compound & space group & theory & density [g/cm³] & states at Fermi level [per eV per atom] \\
\hline
La$_{3}$Ru$_{7}$ & #62 & PBEsol & 10.21 & 0.98 \\